Simulation summary

At the r2SCAN+U level, sarcopside-type Fe3O8P2 (remark: without scattering by spins) shows a lattice thermal conductivity along a at 300 K by the Boltzmann equation in r2SCAN+U of 4.56 W/(m K), a lattice thermal conductivity along b at 300 K by the Boltzmann equation in r2SCAN+U of 5.03 W/(m K), a lattice thermal conductivity along c at 300 K by the Boltzmann equation in r2SCAN+U of 4.03 W/(m K), a lattice thermal conductivity in its best direction at 300 K by the Boltzmann equation in r2SCAN+U of 5.13 W/(m K) and a mean lattice thermal conductivity with one isotope of each element at 300 K by the Boltzmann equation in r2SCAN+U of 4.54 W/(m K).